orthorhombic Ni2F7 (Imma); r2SCAN+U; maximum on-site magnetic moment: 1.27 μB; saturation magnetic polarisation J_s: 0.11 T; Fermi-level spin polarization magnitude: 100 %
cubic SrEuNb2O6 (Fm-3m); DFT-r2SCAN; maximum on-site magnetic moment: 6.84 μB; saturation magnetic polarisation J_s: 0.62 T; Fermi-level spin polarization magnitude: 6 %; energy change from FM to the most stable non-FM ordering: 0.0 meV per magnetic atom
rhombohedral Nb3Ni7B2 (R-3m); DFT-r2SCAN; maximum on-site magnetic moment: 0.63 μB; saturation magnetic polarisation J_s: 0.00 T; Fermi-level spin polarization magnitude: 0.0 %; energy change from FM to the most stable non-FM ordering: -5 meV per magnetic atom
monoclinic LiCrSn2Se6 (C2/m); r2SCAN+rVV10; maximum on-site magnetic moment: 2.86 μB; saturation magnetic polarisation J_s: 0.00 T; energy change from FM to the most stable non-FM ordering: -33 meV per magnetic atom
tetragonal RaBaFeWO6 (I-4m2); DFT-r2SCAN; maximum on-site magnetic moment: 3.43 μB; saturation magnetic polarisation J_s: 0.00 T; energy change from FM to the most stable non-FM ordering: -9 meV per magnetic atom
monoclinic Mn7B8 (Cm); DFT-PBE; maximum on-site magnetic moment: 1.61 μB; saturation magnetic polarisation J_s: 0.81 T; Fermi-level spin polarization magnitude: 38 %; energy change from FM to the most stable non-FM ordering: 79 meV per magnetic atom
orthorhombic FeIr3 (Cmmm); DFT-r2SCAN; maximum on-site magnetic moment: 3.26 μB; saturation magnetic polarisation J_s: 0.00 T; Fermi-level spin polarization magnitude: 0.0 %; energy change from FM to the most stable non-FM ordering: -134 meV per magnetic atom
K3Cu4Fe2S6 (C2/m); DFT-r2SCAN; maximum on-site magnetic moment: 3.34 μB; saturation magnetic polarisation J_s: 0.00 T; energy change from FM to the most stable non-FM ordering: -20 meV per magnetic atom